Q: What does hybrid DFT (HSE06) give for Zn_In–Zn_In in bixbyite In2O3?
A: The binding energy (positive if they attract) (Zn_In(0) + Zn_In(0) → Zn_In–Zn_In(0)) is 1.45 eV and the binding energy (positive if they attract) (Zn_In(-1) + Zn_In(-1) → Zn_In–Zn_In(-2)) is -0.34 eV.

Task: estimate the hybrid DFT (HSE06) result for monoclinic FeHBr4 [Cc, monoclinic].
Answer: computed least direct gap 2.70 eV

Q: What does r²SCAN+rVV10 give for orthorhombic LiTl2ZnCl5 [Cmc2_1, orthorhombic]?
A: The mean Bader basin volume (Li) is 3.8 Å³, the mean Bader basin volume (Tl) is 29.3 Å³, the mean Bader basin volume (Zn) is 12.2 Å³ and the mean Bader basin volume (Cl) is 30.6 Å³.

Q: What does the Bethe-Salpeter equation (on r²SCAN's bands) give for tetragonal BaTe3O8 [P4_2/m, tetragonal] (gap: G0W0)?
A: The binding energy of the lowest singlet exciton by the Bethe-Salpeter equation is 0.450 eV, the height of the first bright exciton above the lowest singlet is 206 meV, the separation of the lowest singlet from the first that isn't dark is 206 meV, the total oscillator strength of the first bright exciton is 2.50 per nm³, the best-polarised oscillator strength of the first bright exciton is 7.5 per nm³ and the height of the lowest singlet exciton above the lowest triplet is 164.3 meV.

Q: What does DFT (r2SCAN) give for orthorhombic BaSrPdSi3 [Fmmm, orthorhombic]?
A: The unscreened plasma energy of free electrons is 2.93 eV, the least unscreened plasma energy over polarisations is 1.60 eV, the lowest plasmon is 11.90 eV, the sunlight absorbed by an opaque piece is 57 %, the daylight through a 10 nm film is 50 % and the width of hyperbolic range is 0.00 eV.

Task: estimate the r²SCAN+rVV10 result for I-4 Ti3Ge(110) grown on P4/mmm PdHg(101).
Answer: work of separation 2.66 J/m², shortest distance across 2.49 Å and contact potential -1.01 eV

Task: estimate the DFT (r2SCAN) result for tetragonal Cu2MgTiSe4 [I-42m, tetragonal].
Answer: hole mass (in the ab plane) 1.9 m_e and hole mass (along c) 2.1 m_e

Q: What does DFT (r2SCAN) give for the monoclinic Zr2NiP(100) surface [P2_1/m, monoclinic] (terminated by P over Zr)?
A: The tensile surface stress averaged over directions is 0.0 N/m.